We ran DFT-r2SCAN on inverse Heusler RuFe2Ge and found that its volume is 12.6 Å³ per atom.
When CaMg3Nb5 intermetallic in Pmma, orthorhombic is calculated with DFT-r2SCAN, the magnetic moment is 0.00 μB per atom.
When ScZr3Rh4 intermetallic in Pmmm, orthorhombic is calculated with DFT-r2SCAN, the plasma frequency is 5.61 eV, the rms Fermi velocity is 5.09 ×10⁵ m/s, the resistivity times mean free path is 8.54 ×10⁻¹⁶ Ω m², the lowest plasma frequency is 4.90 eV, the highest plasma frequency is 6.33 eV and the resistivity times mean free path along best axis is 7.00 ×10⁻¹⁶ Ω m².
We ran DFT-r2SCAN on Mg8PtBi2 intermetallic in C2/m, monoclinic and found that its interband ε2 (3 eV) is 13 and its interband ε2 (5 eV) is 3.9.
When ZrRu2P2 (zirconium ruthenium phosphide) in I4/mmm, tetragonal is calculated with DFT-r2SCAN, the bulk modulus is 226 GPa.
When CaLa2CoO6 (calcium lanthanum cobalt oxide) in P-1, triclinic is calculated with r²SCAN+U, the elastic constant (C45) is -6.7 GPa, the elastic constant (C46) is 4.4 GPa and the elastic constant (C56) is -4.8 GPa.
When PdTl6 intermetallic in P4/mmm, tetragonal (in the unit cell of PdIn6) is calculated with TPSS, the density of states within about 0.2 eV of the Fermi level is 0.509 states/eV per atom.
When Sc2S2Se in Immm is calculated with DFT-PBEsol, the lowest optical phonon at the zone centre (negative if imaginary) is 69.69 cm⁻¹, the mean electronic relative permittivity is 9.225, the mean lattice thermal conductivity at 300 K is 9.206 W/(m K), the mean lattice thermal conductivity at 300 K with a single isotope of each element is 9.309 W/(m K) and the long-wavelength refractive index (mean over directions) is 3.037.